Simulation summary

formula & space group & system & theory & remark & result \\
\hline
bismuth aluminum sulfide (BiAlS$_3$) & #14 & valence-band holes & HSE06 + SOC & - & (S²σ/τ)_max at room temperature 14 ×10¹⁰ W/(m K² s); (S²σ/τ)_max at T = 600 K 27 ×10¹⁰ W/(m K² s) \\
hafnium zirconium nitride (HfZr$_2$N$_4$) & #63 & - & r2SCAN + SOC & The undoped crystal's own electrons and holes change the coefficient by 10 μV/K or more up to 10¹⁸ per cm³ at 300 K, up to 10¹⁹ at 600 K and up to 10²⁰ at 900 K, and the second set's often at heavier doping and lower temperature too. Those values, of which some even have their sign reversed, hang on the gap, and on giving electrons and holes the same relaxation time. r2SCAN usually makes a gap too narrow. HSE06 gives these bands a gap of 0.71 eV & conductivity-to-relaxation-time ratio (undoped, c direction, 300 K) 0.016 ×10¹⁸ per Ω m s; conductivity-to-relaxation-time ratio (undoped, c direction, 600 K) 0.58 ×10¹⁸ per Ω m s; conductivity-to-relaxation-time ratio (undoped, c direction, 900 K) 2.4 ×10¹⁸ per Ω m s \\
intermetallic Hf$_2$Pd$_3$Cu & #99 & - & r2SCAN & - & mean atoms-in-molecules (AIM) basin volume for Hf 13.0 Å³; mean atoms-in-molecules (AIM) basin volume for Pd 19.2 Å³; mean atoms-in-molecules (AIM) basin volume for Cu 14.7 Å³ \\
LuAsO$_4$ & #141 & - & r2SCAN & - & constant-volume specific heat (Cv, 298 K) 0.350 J/g·K \\
FrAg3F6 & P1 & - & r2SCAN & - & distance to the convex hull 44 meV atom⁻¹; density 6.30 g/cm³; ΔE$_f$ with SOC -1.613 eV/atom \\
yttrium hafnium nitride (YHf$_3$N$_4$) & #65 & - & r2SCAN & - & magnetic moment 0.00 Bohr magnetons per atom \\
gallium hafnium oxide (Ga$_2$HfO$_5$) & #194 & - & r2SCAN & - & V/N 11.7 Å3/atom \\
C$_7$H$_5$KO$_5$S & #2 & - & r2SCAN+rVV10 & without LO-TO splitting & top zone-centre optical mode 3211 cm^-1 \\
intermetallic CaAu$_2$Bi & #38 & - & r2SCAN & - & density of states at the Fermi level with spin-orbit coupling 0.41 per eV per atom \\
Ag$_2$InBS$_4$ & #82 & - & r2SCAN & - & theoretical direct gap E$_g$,dir 1.725 eV \\
intermetallic CaAu$_{10}$Ga$_2$ & #69 & - & r2SCAN & - & magnitude of C$_Q$(Ga) 11.7 MHz; frequency of the uppermost Ga NQR line 5.91 MHz \\
TbDyI6 & C2 & - & r2SCAN+rVV10 shifted to the HSE06 gap & 4f levels left out & photon energy at which the direct absorption coefficient reaches 1 μm⁻¹ 3.94 eV; theoretical blueshift of the absorption onset from the bandgap 0.43 eV; photon energy at which the direct absorption coefficient reaches 10 μm⁻¹ 4.12 eV; direct absorption coefficient at 589 nm 0.00 per μm; ideal solar cell efficiency η (thickness L = 0.5 μm, direct absorption) 0.1 % \\
NiPtGeO6 & P-31c & at 300 K & r2SCAN+U & metallic, and in good metals electrons carry most of the heat; the lattice part leaves out scattering by electrons, so may be too high & κ$_L$ 13 W m⁻¹ K⁻¹; lattice thermal conductivity κ$_{pure}$ of isotopically pure material 13 W m⁻¹ K⁻¹; lattice contribution to the thermal conductivity with 100 nm grains 7.1 W m⁻¹ K⁻¹; phononic thermal diffusivity 4.2 mm²/s; constant-volume heat capacity 2.97 MJ/(m³ K); heat-capacity-weighted anharmonic linewidth-to-frequency ratio in percent 1.1 \\
intermetallic Hf$_2$MnRu & #123 & - & r2SCAN & - & mean atoms-in-molecules (AIM) basin volume for Hf 14.3 Å³; mean atoms-in-molecules (AIM) basin volume for Mn 16.7 Å³; mean atoms-in-molecules (AIM) basin volume for Ru 22.2 Å³ \\
lanthanum nickel antimonide (La$_2$NiSb) & #62 & - & LDA & - & density of states within about 0.4 eV of the Fermi energy 0.834 states/eV per atom \\
intermetallic Ca$_5$LaMg$_6$ & #71 & - & r2SCAN & - & density of states at the Fermi level 0.84 per eV per atom \\
LiMgH3 & R3c & - & LDA & - & ε$_∞$ (isotropic average) 4.153; long-wavelength index of refraction (isotropic average) 2.038; birefringence Δn (n$_e$ − n$_o$) 0.016 \\
cesium bismuth vanadium oxide (Cs$_3$BiV$_2$O$_8$) & #164 & - & r2SCAN & - & K$_0$ 47 GPa \\
intermetallic Rh$_6$GaAl$_5$ & #65 & - & r2SCAN & - & V/N 13.2 Å3/atom \\
lithium hafnium fluoride (Li$_2$HfF$_6$) & #162 & - & r2SCAN & - & 298 K rms displacement ⟨u_c²⟩^(1/2) of lithium atoms 0.126 Å; u$_{rms}$,⊥c(Li, 298 K) 0.115 Å; 298 K rms displacement ⟨u_c²⟩^(1/2) of hafnium atoms 0.068 Å; u$_{rms}$,⊥c(Hf, 298 K) 0.078 Å; 298 K rms displacement ⟨u_c²⟩^(1/2) of fluorine atoms 0.103 Å; u$_{rms}$,⊥c(F, 298 K) 0.102 Å \\
intermetallic ZrV$_2$Mo & #71 & - & r2SCAN & - & ħω_p 3.93 eV; square root of the mean-square Fermi velocity 3.13 ×10⁵ m/s; interconnect figure of merit ρλ 11.1 ×10⁻¹⁶ Ω m²; plasma frequency along the direction where it is lowest 3.26 eV; ħω_p (max) 4.80 eV; resistivity–mean free path product along the best axis 7.42 ×10⁻¹⁶ Ω m² \\
La2Rh3PdSn2 & P3m1 & In substituting for Sn (next to 3 Pd and 3 Rh), 1 in 8 & PBEsol & - & energy of substitution 0.47 eV \\
InAtBr$_2$ & #12 & - & r2SCAN+rVV10 & - & in-plane m$_e$* 0.37 m_0; conduction-band density-of-states effective mass 0.33 m_0; 300 K effective density of conduction-band states N$_C$ 4.7e+18 cm⁻³; E$_{CB2}$ − E$_{CB1}$ 0.40 eV; hole effective mass m$_h$* 0.83 m_0; in-plane effective mass of holes 1.1 m_0 \\
Zn(NO3)2·2H2O & P21/c & - & HSE06 & - & theoretical electronic band gap of a single layer 5.45 eV \\